[DFT-r2SCAN] ordered Ga₀.₂Al₀.₈ (R3̄m, no. 166): formation energy = 0.0 eV/atom
[r²SCAN+rVV10] Y₂SnS₄ (C2/m, no. 12): elastic constant (C11) = 62.9 GPa, elastic constant (C12) = 34.5 GPa, elastic constant (C13) = 35.9 GPa, elastic constant (C22) = 106 GPa, elastic constant (C23) = 38.1 GPa, elastic constant (C33) = 106 GPa
[DFT-r2SCAN] La₄RhAu₃ (Pmm2, no. 25): mean Bader charge (La) = 1.43 e, mean Bader charge (Rh) = -1.42 e, mean Bader charge (Au) = -1.44 e
[DFT-r2SCAN] FePt2Be (P4/mmm): permittivity at 633 nm (ε1) = -0.42, permittivity at 633 nm (ε2) = 21
[HSE06 + SOC] In₃AsTe₃ (Cm, no. 8), conduction electrons: highest power factor over relaxation time (with a coefficient of at least 100 microvolt per K, 600 K) = 3.1 ×10¹⁰ W/(m K² s), highest power factor over relaxation time (with a coefficient of at least 100 microvolt per K, 900 K) = 7.1 ×10¹⁰ W/(m K² s)
[DFT-r2SCAN] LaRu₂Al₁₀ (Cmcm, no. 63): elastic constant (C44) = 76.2 GPa, elastic constant (C55) = 80.6 GPa, elastic constant (C66) = 62.6 GPa
[r²SCAN+rVV10] C₁₃H₁₃FN₂OS (P1̄, no. 2): distance to the next valence band = 0.01 eV
[DFT-r2SCAN] Hf5Mn4In (P4/mmm): plasma frequency = 3.18 eV, rms Fermi velocity = 3.27 ×10⁵ m/s, resistivity times mean free path = 17.2 ×10⁻¹⁶ Ω m², lowest plasma frequency = 0.73 eV, highest plasma frequency = 3.86 eV, resistivity times mean free path along best axis = 11.8 ×10⁻¹⁶ Ω m²